Calculated properties

Compound & Space group & Theory & Net magnetic moment [μB/formula unit] \\
\hline
MoO3-II & P21/m & DFT-PBEsol & 0.00 \\